Calculated properties

| compound | space group | theory | result |
|---|---|---|---|
| cubic ZrNiCuIn | F-43m | rSCAN | unit cell volume 252.0 Å³; number of formula units Z 4 |
| Zr2InZn | P4/mmm | SG4 | unit cell volume (Z = 1) 78.18 Å³ |